Computed values

Formula	Symmetry	Theory	E_f [eV atom⁻¹]
Co3La	No. 166	r2SCAN	-0.04